First-principles data

[r2SCAN+U] BaCeInBr6 in No. 163: theoretical energy gap = 2.13 eV
[PBEsol] TaNbV10 in C2/m: theoretical energy gap = 0.00 eV
[HSE06] C18H32MnN2O8P2 in P-1: theoretical energy gap = 2.38 eV
[HSE06] YSbOSe2 in No. 129: theoretical energy gap = 0.00 eV
[r2SCAN+D3(BJ)] C10H24Cu2N4O8 in No. 2, at 1 GPa (remark: not the ground state; doubtful: two programs disagree under rVV10): theoretical energy gap = 1.19 eV
[HSE06] Ta2Ga2O2BrCl7 in No. 1: theoretical energy gap = 2.50 eV
[HSE06] inverse perovskite Sr3SnO: theoretical energy gap = 0.22 eV
[OFR2] Sb2PTe3 in No. 8: theoretical energy gap = 0.00 eV